Q: What does PBEsol give for Mn5Si3-type Zr5Si3?
A: The net moment is 0.00 μB per formula unit.

Q: What does r²SCAN+rVV10 give for Ba6As2PO in P21/c?
A: The net moment is 0.99 μB per formula unit.

Task: estimate the r²SCAN result for lanthanum dititanate (La2Ti2O7) in Cmc21.
Answer: net moment 0.00 μB per formula unit

Q: What does r²SCAN give for Y2Al25N27 in Imm2?
A: The net moment is 0.00 μB per formula unit.

Q: What does r²SCAN+rVV10 give for CaMgTe2 in Fd-3m?
A: The net moment is 0.00 μB per formula unit.

Q: What does r²SCAN+U give for Fe17V2O4(PO4)11 in P1?
A: The net moment is 1.00 μB per formula unit.

Q: What does PBE give for KTb2CuSe4 in Cmcm (remark: 4f moments left out)?
A: The net moment is 0.00 μB per formula unit.

Task: estimate the r²SCAN+rVV10 result for RbCuHfS3 in Cmcm.
Answer: net moment 0.00 μB per formula unit

Task: estimate the PBE+U result for GdCr3B4O12 in R32.
Answer: net moment 16.0 μB per formula unit

Task: estimate the r²SCAN result for Hf12Re5Os4Au5 in Cmmm.
Answer: net moment 0.00 μB per formula unit

Task: estimate the r²SCAN result for Y4Mg3Zn in P4/mmm (remark: the magnetic order is undecided).
Answer: net moment 0.45 μB per formula unit

Q: What does r²SCAN give for NaSrAlTeO6 in I-4?
A: The net moment is 0.00 μB per formula unit.